Computed values

Q: What does r²SCAN give for SrSc₂Ni₉ in R3̄m, no. 166?
A: The total magnetic moment per formula unit is 2.32 μB.

Task: estimate the HSE06+D3 result for Yb₂Ni₁₂P₇ in P6̄, no. 174.
Answer: total magnetic moment per formula unit 2.06 μ_B

Task: estimate the r²SCAN result for FeCoSb₆ in C2/m, no. 12.
Answer: total magnetic moment 0.00 μB per formula unit

Q: What does PBEsol give for MnFe₄Pt₁₅ in P4/mmm, no. 123 (remark: other calculations of this phase find no net moment)?
A: The magnetic moment is 21.23 μB/formula unit.

Task: estimate the LAK result for MnAl₂O₄ spinel (remark: in its own antiferromagnetic order).
Answer: total magnetic moment 0.00 μB per formula unit

Q: What does r²SCAN give for La₃Nb₂N₆ in I4/mmm, no. 139?
A: The total spin moment is 0.00 μB/formula unit.

Task: estimate the AM05 result for kutnohorite CaMnC₂O₆ (remark: other calculations of this phase find no net moment).
Answer: total magnetic moment 5.0 μB/formula unit

Q: What does r²SCAN give for TaVPt₂ in Cmmm, no. 65?
A: The net magnetic moment is 0.00 μB per formula unit.

Task: estimate the r²SCAN+rVV10 result for Cs2HgCl4 in Ama2.
Answer: magnetic moment 0.00 μB per formula unit

Q: What does r²SCAN give for Ti₂V₂W₃Zn in P4mm, no. 99?
A: The magnetic moment is 0.00 μB/formula unit.

Task: estimate the HSE06 result for inverse spinel Mg2SnO4 in Imma.
Answer: total magnetic moment per formula unit 0.00 μB

Q: What does TASK give for LuNi2TaO6 in R3?
A: The net magnetic moment is 0.00 μB per formula unit.

Task: estimate the r²SCAN result for calcite-type BaCO₃.
Answer: net magnetic moment 0.00 μB per formula unit

Q: What does r²SCAN give for CsRu₂As₂ in I4/mmm, no. 139?
A: The total spin moment is 0.00 μB per formula unit.

Q: What does r²SCAN+rVV10 give for Ba₂BiScO₆ in Fm3̄m, no. 225?
A: The net magnetic moment is 0.00 μB per formula unit.

Q: What does r²SCAN give for β-GaO(OH)?
A: The total magnetic moment per formula unit is 0.00 μB.